Calculated properties

Sr-Pt-In compound SrPtIn3 (#107) / r²SCAN / net magnetisation: 0.00 μB per formula unit
silver copper fluoride (Ag2CuF8) (#14) / r²SCAN / total magnetic moment: 1.00 μB/formula unit